When monoclinic KInP$_{2}$S$_{7}$ in C2 is calculated with DFT-HSE06, the cell volume V is 583.5 Å³, the number of atoms in the cell is 22 and the volume per atom is 26.52 Å³.

We ran DFT-PBEsol on tetragonal ScTiHf$_{2}$Pd$_{12}$ in I4/mmm and found that its cell volume V (Z = 2) is 484.0 Å³.

We ran MEAM (force field) on L10 iron platinum and found that its cell volume V is 26.67 Å³ and its number of atoms in the cell is 2.

When Ti2InB2 in P-6m2 is calculated with DFT-PBE, the cell volume V is 65.25 Å³ and the number of formula units Z is 1.